According to r²SCAN+rVV10 with HSE06 band edges, Li substituting for Hg (Li_Hg) in Hg2ZnTe3 in Cc (4a (0, 0.08, 0), allowed μi giving the lowest defect ΔHf) has a ΔHf (EF = E_VBM + Eg/2) of 0.26 eV.
At the r²SCAN+rVV10 with HSE06 band edges level, Cl substituting for Se (Cl_Se) in δ-GaSe in P63mc (2a (0, 0, 0.36), allowed μi giving the lowest defect ΔHf) shows a ΔHf (EF = E_VBM + Eg/2) of 1.19 eV.
According to r²SCAN with HSE06 band edges, a missing O atom (v_O) in Sr6Al7O16F in I-42d (16e (0.07, 0.19, 0.31), under optimal growth conditions for forming this defect) (remark: further charges may be stable) has a ΔHf (EF = E_VBM + Eg/2) of -2.59 eV.
According to r²SCAN with HSE06 band edges, Pr substituting for Cd (Pr_Cd) in Cd3BeS4 in I-42m (2a (0, 0, 0), allowed μi giving the lowest defect ΔHf) has a ΔHf (EF = E_VBM + Eg/2) of 0.68 eV.
According to r²SCAN+rVV10 with HSE06 band edges, C substituting for P (C_P) in ordered InAs0.75P0.25 in P-43m (growth conditions giving the lowest defect formation energy) has a ΔHf (EF = E_VBM + Eg/2) of 2.59 eV.
According to r²SCAN with HSE06 band edges, La on Ba's site in BaCuSF in P4/nmm (in the growth that favours it most) (remark: further charges may be stable) has a ΔHf (EF = E_VBM + Eg/2) of 1.00 eV.
According to r²SCAN with HSE06 band edges, Zr substituting for La (Zr_La) in La4SiO8 in Pnma (4c site (0.01, 0.25, 0.01), most favorable growth conditions for this defect) has a ΔHf (EF = E_VBM + Eg/2) of -0.08 eV.
According to r²SCAN+rVV10 with HSE06 band edges, O vacancy in C2H6O2 in P212121 (site 4a at 0.01 0.65 0.89, in equilibrium with the phases into which the crystal would decompose) (remark: Its formation energy is below zero at every Fermi level, so either the crystal takes up this defect in bulk, or a competing phase that would limit it isn't listed) has a ΔHf (EF = E_VBM + Eg/2) of -0.24 eV.
At the r²SCAN with HSE06 band edges level, N on O's site in CaZnOS in P63mc (in the growth that favours it most) shows a ΔHf (EF = E_VBM + Eg/2) of 2.72 eV.
According to r²SCAN with HSE06 band edges, a missing S atom (v_S) in arsenopyrite-type RuSbS (growth conditions giving the lowest defect formation energy) has a ΔHf (EF = E_VBM + Eg/2) of 2.72 eV.
According to r²SCAN with HSE06 band edges, a native Pb interstitial (Pb_i) in PbB4O7 in Pmn21 (growth conditions giving the lowest defect formation energy) (remark: further charges may be stable) has a ΔHf (EF = E_VBM + Eg/2) of 7.65 eV.
According to r²SCAN with HSE06 band edges, a missing N atom (v_N) in ZnBeGe2N4 in I-4 (in equilibrium with the competing phases the host would decompose into) has a ΔHf (EF = E_VBM + Eg/2) of 1.63 eV.